First-principles data

GFN1-xTB (tight binding) gives monoclinic TaWMo2S8 (Cm, No. 8) (biaxially strained by -1.2% in the (100) plane) a volume of 16.8 Å³/atom. r²SCAN shifted to the HSE06 gap gives rhombohedral Ca2NBr (R-3m, No. 166) a refractive index at long wavelengths of 2.09, an electronic permittivity of 4.38, a refractive index at 589 nm of 2.18, a birefringence at long wavelengths of 0.030, a birefringence at 589 nm of 0.030 and a Abbe number of 17.